Crystal, Symmetry, Theory, Calculated density [g/cm3], E_compound − E_competing phases [meV/atom], Cohesion energy [eV atom⁻¹]
RbTl3Br4, P3m1, DFT-r2SCAN, 5.31, 38, 2.73
Ag2 F13 Na2, P1, DFT-r2SCAN, 3.47, 41, 2.45
Pt1 Rb2, Fm-3m, r²SCAN+rVV10, 5.19, 157, 2.55
Cs2LiFe(CN)6, Fm-3m, r²SCAN+rVV10, 2.83, 132, 5.41